DFT results

With r2SCAN meta-GGA, we obtain for the (010) surface of SrB2O4 (space group Pbcn) (ending in 2 O over 2 B) a calculated energy gap at the surface of 5.09 eV.

Calculations on LaNb2O6Cl (space group Pnma) with r2SCAN meta-GGA yield an average electron effective mass of 0.96 m_0.

Calculations on indium substitution for gallium at the NiAl(001)/GaAs(001) interface (impurity sheet density 1.56×10¹⁴ cm⁻²) with HSE06 hybrid DFT (remark: a coarse k-mesh; an idealized interface; the same calculation in r2SCAN failed its lab check on Si and Ge) yield a dopant-induced shift of the electron Schottky barrier of -0.01 eV.

With HSE06 hybrid DFT, we obtain for Ba3Ge2SeSi2 (space group Pnma) a calculated minimum direct energy gap of 1.76 eV and a calculated band gap with SOC of 1.70 eV.

With PBEsol + SOC, we obtain for CaPbPd (space group P-62m) a Drude plasma frequency of 3.1 eV, an rms electron speed at E_F of 0.46 ×10⁶ m/s, an electronic density of states N(E_F) for both spin directions of 0.39 per eV per atom, an electron-phonon interaction constant λ_el-ph of 0.32, a transport electron-phonon coupling constant of 0.35 and an energy below which phonons contribute 50% of the transport coupling constant λ_tr of 8.4 meV.

Calculations on AgMg7 (space group I4/mmm) with r2SCAN meta-GGA yield a volume of 21.3 Å3/atom.

Calculations on the CdS (10-10)/La4Sb3 interface with r2SCAN meta-GGA yield an interface energy E_int of -1.33 J/m^2.

With r2SCAN meta-GGA, we obtain for GaMgRh4Zn2 (space group P4/mmm) a minimum Rh–Ga interatomic distance of 2.58 Å, a minimum Rh–Zn interatomic distance of 2.58 Å and a minimum Mg–Rh interatomic distance of 2.64 Å.